| Crystal | Space group | Theory | Plasma frequency [eV] | Root-mean-square Fermi velocity [×10⁵ m/s] | ρ0 × λ [×10⁻¹⁶ Ω m²] | Smallest intraband plasma frequency [eV] | Maximum plasma energy ħω_p [eV] | Product of resistivity and electron mean free path along the most favourable axis [×10⁻¹⁶ Ω m²] |
|---|---|---|---|---|---|---|---|---|
| orthorhombic La6Ni2Ga | No. 71 | DFT-r2SCAN | 1.93 | 2.29 | 32.7 | 1.81 | 2.03 | 31.1 |
| orthorhombic Au2InSn | No. 59 | DFT-r2SCAN | 6.26 | 10.6 | 14.0 | 5.76 | 6.88 | 12.0 |
| orthorhombic Ta14WRu | No. 65 | DFT-r2SCAN | 5.58 | 4.78 | 8.10 | 4.16 | 6.97 | 5.28 |
| V2Ni9Si | P4/mmm | DFT-r2SCAN | 2.00 | 1.38 | 19.0 | 1.64 | 2.15 | 16.6 |
| RhPt2Ge4 | C2/m | DFT-r2SCAN | 3.61 | 6.21 | 24.6 | 2.40 | 4.62 | 15.6 |
| monoclinic Ce4ReBr5 | No. 12 | r²SCAN+U | 1.29 | 2.49 | 80.5 | 0.24 | 2.03 | 34.7 |
| monoclinic Sr6RhPd | No. 12 | r²SCAN+rVV10 | 2.41 | 4.06 | 36.8 | 2.13 | 2.77 | 27.1 |
| orthorhombic SrZn5 | No. 62 | DFT-r2SCAN | 3.71 | 5.13 | 20.2 | 3.57 | 3.83 | 19.7 |
| tetragonal ZrTaSi2As2 | No. 99 | DFT-r2SCAN | 3.72 | 5.98 | 23.3 | 2.03 | 4.32 | 17.5 |
| hexagonal Ni2HfGe | No. 194 | DFT-r2SCAN | 3.87 | 3.23 | 13.1 | 2.40 | 4.42 | 11.2 |
| YSc3Ag2 | Pmc21 | DFT-r2SCAN | 1.57 | 1.90 | 42.0 | 1.39 | 1.76 | 36.2 |
| trigonal SrPtSbO6 | No. 149 | DFT-r2SCAN | 0.92 | 0.90 | 55.4 | 0.81 | 0.96 | 51.3 |
| tetragonal Ti2NiIr2CuAl2 | No. 115 | DFT-r2SCAN | 2.60 | 3.01 | 23.1 | 2.45 | 2.67 | 22.4 |
| tetragonal CoNi4Rh4 | No. 139 | DFT-r2SCAN | 5.32 | 3.48 | 7.63 | 5.16 | 5.63 | 6.76 |
| tetragonal YPdCuSi2 | No. 119 | DFT-r2SCAN | 5.57 | 7.81 | 12.7 | 5.05 | 6.48 | 9.31 |
| Ba2AuP3 | Fmmm | r²SCAN+rVV10 | 1.84 | 3.35 | 53.8 | 1.18 | 2.16 | 42.7 |